Computed values

crystal	symmetry	functional	Seebeck coefficient S (undoped, DOS scattering, 600 K) [μV K⁻¹]	Seebeck coefficient S (undoped, DOS scattering, 900 K) [μV K⁻¹]
LaSe2	P21/c	HSE06 with spin–orbit coupling	-391	-241